formula, symmetry, theory, remark, result
Cu2SrSiSe4, "I222, no. 23", DFT-r2SCAN, has imaginary modes, maximum imaginary frequency in the phonon spectrum (given as negative) -46 1/cm; maximum phonon wavenumber 427 1/cm; maximum longitudinal phonon frequency at the Gamma point 424 1/cm
FeBi2O6, "P42/mnm, no. 136", r²SCAN+U, has imaginary modes, maximum imaginary frequency in the phonon spectrum (given as negative) -258 1/cm
TaCo2Sr3O9, "C2, no. 5", r²SCAN+U, has imaginary modes, maximum imaginary frequency in the phonon spectrum (given as negative) -185 1/cm; maximum phonon wavenumber 849 1/cm; maximum longitudinal phonon frequency at the Gamma point 849 1/cm
AuY2O4, "I4/mmm, no. 139", DFT-r2SCAN, has imaginary modes, maximum imaginary frequency in the phonon spectrum (given as negative) -286 1/cm
Ti8SrBa7O24, "I4mm, no. 107", DFT-r2SCAN, has imaginary modes, maximum imaginary frequency in the phonon spectrum (given as negative) -118 1/cm; maximum phonon wavenumber 785 1/cm
MnCaSrF6, "P312, no. 149", r²SCAN+U, has imaginary modes, maximum imaginary frequency in the phonon spectrum (given as negative) -49 1/cm; maximum phonon wavenumber 463 1/cm; maximum longitudinal phonon frequency at the Gamma point 463 1/cm
Bi3GeS6, "Cmc21, no. 36", r²SCAN+rVV10, has imaginary modes, maximum imaginary frequency in the phonon spectrum (given as negative) -23 1/cm; maximum phonon wavenumber 368 1/cm
Bi2O2S, "I4/mmm, no. 139", DFT-r2SCAN, has imaginary modes, maximum imaginary frequency in the phonon spectrum (given as negative) -36 1/cm; maximum phonon wavenumber 533 1/cm; maximum longitudinal phonon frequency at the Gamma point 532 1/cm
Cr2In2F7, "Cmmm, no. 65", r²SCAN+U+rVV10, has imaginary modes, maximum imaginary frequency in the phonon spectrum (given as negative) -231 1/cm
ZrCuF6, "C2/m, no. 12", DFT-r2SCAN, has imaginary modes, maximum imaginary frequency in the phonon spectrum (given as negative) -37 1/cm; maximum phonon wavenumber 663 1/cm
Ta2CN, "P4/mmm, no. 123", DFT-r2SCAN, has imaginary modes, maximum imaginary frequency in the phonon spectrum (given as negative) -78 1/cm; maximum phonon wavenumber 670 1/cm
WMo2Se6, P3m1, r²SCAN+rVV10, has imaginary modes, maximum imaginary frequency in the phonon spectrum (given as negative) -9 1/cm; maximum phonon wavenumber 355 1/cm
BiLa2AsO6, "Cmc21, no. 36", DFT-r2SCAN, has imaginary modes, maximum imaginary frequency in the phonon spectrum (given as negative) -67 1/cm; maximum phonon wavenumber 716 1/cm; maximum longitudinal phonon frequency at the Gamma point 711 1/cm
GeF2, "Pnma, no. 62", r²SCAN+rVV10, has imaginary modes, maximum imaginary frequency in the phonon spectrum (given as negative) -58 1/cm; maximum phonon wavenumber 618 1/cm; maximum longitudinal phonon frequency at the Gamma point 618 1/cm
Ca3SbAs, "Pmmn, no. 59", r²SCAN+rVV10, has imaginary modes, maximum imaginary frequency in the phonon spectrum (given as negative) -16 1/cm; maximum phonon wavenumber 262 1/cm; maximum longitudinal phonon frequency at the Gamma point 262 1/cm
V2TiSrO8, "C2/m, no. 12", DFT-r2SCAN, has imaginary modes, maximum imaginary frequency in the phonon spectrum (given as negative) -49 1/cm; maximum phonon wavenumber 1006 1/cm; maximum longitudinal phonon frequency at the Gamma point 995 1/cm